First-principles data

ZrNiP2 (P4/nmm) by r²SCAN -> reflectivity at 450 nm 52 %, reflectivity at 550 nm 54 %, reflectivity at 633 nm 56 %, reflectivity at 650 nm 57 %
Cu<sub>8</sub>Zn<sub>2</sub>Al (Immm, #71) by r²SCAN -> C<sub>abs</sub>/V of a small sphere in water (400–700 nm) 28 μm²/μm³, C<sub>abs</sub>/V of a small sphere in water (700–1350 nm) 1.1 μm²/μm³
CaIrAl<sub>4</sub>Si<sub>2</sub> (P4/mmm, #123) by r²SCAN -> bulk modulus B<sub>0</sub> 102 GPa
TiTa<sub>3</sub> (Immm, #71) by r²SCAN -> density 13.76 g/cc, energy relative to competing phases 66 meV atom⁻¹, cohesion energy 7.08 eV per atom, density of states at the Fermi level 1.47 per eV per atom
Cs<sub>2</sub>CuO<sub>2</sub> (P6/mmm, #191) by r²SCAN+U+rVV10 -> net magnetic moment μ 0.00 μB per atom
BaGa2SiSe6 (P1) by r²SCAN -> volume per atom 26.9 Å3/atom
Mg<sub>2</sub>Rh<sub>3</sub>Ga (Cmmm, #65) by r²SCAN -> elastic stiffness C11 262 GPa, elastic stiffness C12 82.5 GPa, elastic stiffness C13 101 GPa, elastic stiffness C22 266 GPa, elastic stiffness C23 110 GPa, elastic stiffness C33 253 GPa
LaCu2In5 (Immm) by r²SCAN -> La 5d contribution to N(E<sub>F</sub>) in states per eV per La atom 0.50, La 4f contribution to N(E<sub>F</sub>) in states per eV per La atom 0.16, Cu 3d contribution to N(E<sub>F</sub>) in states per eV per Cu atom 0.064, In 5s contribution to N(E<sub>F</sub>) in states per eV per In atom 0.069, In 5p contribution to N(E<sub>F</sub>) in states per eV per In atom 0.20